Calculated properties

[optB88-vdW] CaAgGeSi2 [No. 107]: unit-cell volume (10 atoms) = 200.9 Å³, volume per atom = 20.09 Å³
[r2SCAN meta-GGA] FeNiSb6 [No. 12]: unit cell volume = 753.0 Å³, number of formula units Z = 4
[HSE06 hybrid DFT] CsKNa2Mg4As4 [I4mm]: unit cell volume = 659.1 Å³, number of formula units Z = 2
[r2SCAN+rVV10] CuTe2I [No. 14]: unit cell volume = 501.6 Å³, number of formula units Z = 4
[r2SCAN meta-GGA] Mo8Cr [I4/mmm]: cell volume V = 275.0 Å³, number of atoms in the cell = 18
[DFT-LDA] La2ScHf [No. 25]: conventional cell volume (Z = 1) = 105.3 Å³
[r2SCAN meta-GGA] Sr4Ta2O9 [No. 176]: unit-cell volume = 470.7 Å³, number of formula units Z = 2, volume per atom = 15.69 Å³
[DFT (PBE)] Li3Si [Pm-3m]: volume of the unit cell = 62.80 Å³, number of atoms in the cell = 4